CuNiLa<sub>2</sub>O<sub>6</sub> [R-3] by PET-OMat-S (machine-learned potential) => cell volume (hexagonal axes) 355.7 Å³, number of formula units Z 3
MgSr<sub>4</sub>Te<sub>5</sub> [I4/mmm] by DFT (r2SCAN) => cell volume (20 atoms) 715.5 Å³
ZnTlPO<sub>4</sub> [P2<sub>1</sub>] by DFT (r2SCAN) => cell volume (Z = 4) 420.8 Å³
Co6Ga [R-3] by DFT (r2SCAN) => cell volume (hexagonal axes) 235.4 Å³, number of atoms in the cell 21
CdO [P3m1] by DFT (PBEsol) => cell volume (Z = 6) 193.3 Å³
Hg<sub>2</sub>Ti<sub>5</sub>C<sub>3</sub> [R-3m] by DFT (PBEsol) => cell volume (hexagonal axes) 404.1 Å³, number of atoms in the cell 30, volume per atom 13.47 Å³
SnZr<sub>3</sub>O<sub>8</sub> [P-43m] by r2SCAN-L => cell volume 135.6 Å³, number of formula units Z 1
Bi<sub>2</sub>Mg<sub>2</sub>Sr [P-3m1] by PET-MAD-S 1.6+D3(BJ) (machine-learned potential) => cell volume 158.4 Å³, number of formula units Z 1